crystal	symmetry	system	functional	result
rutile SnO2	-	at T = 300 K	r2SCAN meta-GGA	frequency below which heat is carried in 100 nm grains (50%) 140 cm-1; frequency below which heat is carried in 100 nm grains (90%) 274 cm-1
orthorhombic SrSi6N8	Imm2	at T = 600 K	r2SCAN meta-GGA	frequency below which heat is carried in 100 nm grains (50%) 272 cm-1; frequency below which heat is carried in 100 nm grains (90%) 539 cm-1
monoclinic Pt3Ca2O8	C2/m	at T = 300 K	r2SCAN meta-GGA	frequency below which heat is carried in 100 nm grains (50%) 90 cm-1; frequency below which heat is carried in 100 nm grains (90%) 203 cm-1
MnMgSiO4 olivine	-	at T = 600 K	r²SCAN+U	frequency below which heat is carried in 100 nm grains (50%) 100 cm-1; frequency below which heat is carried in 100 nm grains (90%) 350 cm-1
Hf3Ni4Bi2Sb2	I-42m	at 300 K	r2SCAN meta-GGA	frequency below which heat is carried in 100 nm grains (50%) 56 cm-1; frequency below which heat is carried in 100 nm grains (90%) 121 cm-1
cubic Cr5CuSe8	F-43m	at T = 600 K	r2SCAN meta-GGA	frequency below which heat is carried in 100 nm grains (50%) 49 cm-1; frequency below which heat is carried in 100 nm grains (90%) 104 cm-1
monoclinic MoVGa2O6	C2/c	at T = 600 K	r²SCAN+U	frequency below which heat is carried in 100 nm grains (50%) 79 cm-1; frequency below which heat is carried in 100 nm grains (90%) 244 cm-1
monoclinic YLiSiO4	P21/c	at T = 300 K	r2SCAN meta-GGA	frequency below which heat is carried in 100 nm grains (50%) 89 cm-1; frequency below which heat is carried in 100 nm grains (90%) 213 cm-1
monoclinic VO5As	P21/c	at T = 600 K	r²SCAN+rVV10	frequency below which heat is carried in 100 nm grains (50%) 80 cm-1; frequency below which heat is carried in 100 nm grains (90%) 330 cm-1
triclinic AuCoF6	P-1	at T = 300 K	r²SCAN+U+rVV10	frequency below which heat is carried in 100 nm grains (50%) 50 cm-1; frequency below which heat is carried in 100 nm grains (90%) 199 cm-1
monoclinic FeAs3O9	Cc	at T = 600 K	r²SCAN+U	frequency below which heat is carried in 100 nm grains (50%) 44 cm-1; frequency below which heat is carried in 100 nm grains (90%) 192 cm-1
monoclinic Bi3LaS6	P21/m	at T = 300 K	r²SCAN+rVV10	frequency below which heat is carried in 100 nm grains (50%) 43 cm-1; frequency below which heat is carried in 100 nm grains (90%) 128 cm-1
beta1-ThK2F6	-	at T = 300 K	r2SCAN meta-GGA	frequency below which heat is carried in 100 nm grains (50%) 55 cm-1; frequency below which heat is carried in 100 nm grains (90%) 275 cm-1
tetragonal MgCu2SiS4	I-42m	at T = 300 K	r2SCAN meta-GGA	frequency below which heat is carried in 100 nm grains (50%) 56 cm-1; frequency below which heat is carried in 100 nm grains (90%) 159 cm-1
orthorhombic IrRhMg2O8	Cmmm	at T = 600 K	r2SCAN meta-GGA	frequency below which heat is carried in 100 nm grains (50%) 115 cm-1; frequency below which heat is carried in 100 nm grains (90%) 246 cm-1
orthorhombic AgYBaTe2S	Cmcm	at T = 300 K	r²SCAN+rVV10	frequency below which heat is carried in 100 nm grains (50%) 43 cm-1; frequency below which heat is carried in 100 nm grains (90%) 106 cm-1
triclinic VAl2MgO6	P1	at T = 300 K	r²SCAN+U	frequency below which heat is carried in 100 nm grains (50%) 142 cm-1; frequency below which heat is carried in 100 nm grains (90%) 328 cm-1
rhombohedral UBa3TlS6	R-3c	at T = 600 K	r²SCAN+rVV10	frequency below which heat is carried in 100 nm grains (50%) 33 cm-1; frequency below which heat is carried in 100 nm grains (90%) 160 cm-1
rhombohedral MoF3	R-3c	at T = 600 K	r²SCAN+U	frequency below which heat is carried in 100 nm grains (50%) 70 cm-1; frequency below which heat is carried in 100 nm grains (90%) 280 cm-1
NaLi2AcBi2	P-3m1	at 300 K	r²SCAN+rVV10	frequency below which heat is carried in 100 nm grains (50%) 43 cm-1; frequency below which heat is carried in 100 nm grains (90%) 74 cm-1
zuktamrurite (FeP2)	-	at T = 300 K	r2SCAN meta-GGA	frequency below which heat is carried in 100 nm grains (50%) 229 cm-1; frequency below which heat is carried in 100 nm grains (90%) 347 cm-1
orthorhombic MgLa2S4	Pnma	at T = 600 K	r²SCAN+rVV10	frequency below which heat is carried in 100 nm grains (50%) 40 cm-1; frequency below which heat is carried in 100 nm grains (90%) 120 cm-1
BaEu2PtO5	P-4b2	at 300 K	r2SCAN meta-GGA	frequency below which heat is carried in 100 nm grains (50%) 70 cm-1; frequency below which heat is carried in 100 nm grains (90%) 275 cm-1
monoclinic CuGeSiP3	Cm	at T = 300 K	r2SCAN meta-GGA	frequency below which heat is carried in 100 nm grains (50%) 90 cm-1; frequency below which heat is carried in 100 nm grains (90%) 170 cm-1
orthorhombic WYB4	Pbam	at T = 600 K	r2SCAN meta-GGA	frequency below which heat is carried in 100 nm grains (50%) 116 cm-1; frequency below which heat is carried in 100 nm grains (90%) 421 cm-1
pseudocubic Si3P4	P-43m	at T = 300 K	r2SCAN meta-GGA	frequency below which heat is carried in 100 nm grains (50%) 127 cm-1; frequency below which heat is carried in 100 nm grains (90%) 227 cm-1
Cu2FeSnSe4	I-42m	at 300 K	r2SCAN meta-GGA	frequency below which heat is carried in 100 nm grains (50%) 45 cm-1; frequency below which heat is carried in 100 nm grains (90%) 94 cm-1
monoclinic RuCuCa2O6	P21/c	at T = 300 K	r2SCAN meta-GGA	frequency below which heat is carried in 100 nm grains (50%) 91 cm-1; frequency below which heat is carried in 100 nm grains (90%) 225 cm-1
monoclinic BaMo2O16P4	P21/c	at T = 300 K	r²SCAN+U	frequency below which heat is carried in 100 nm grains (50%) 87 cm-1
monoclinic CeH2CP2O6	C2/m	at T = 300 K	r²SCAN+U	frequency below which heat is carried in 100 nm grains (50%) 61 cm-1; frequency below which heat is carried in 100 nm grains (90%) 188 cm-1
HfF4	P21/c	at 300 K	r2SCAN meta-GGA	frequency below which heat is carried in 100 nm grains (50%) 67 cm-1; frequency below which heat is carried in 100 nm grains (90%) 190 cm-1
orthorhombic HgBa2S3	Pnma	at T = 300 K	r²SCAN+rVV10	frequency below which heat is carried in 100 nm grains (50%) 36 cm-1; frequency below which heat is carried in 100 nm grains (90%) 100 cm-1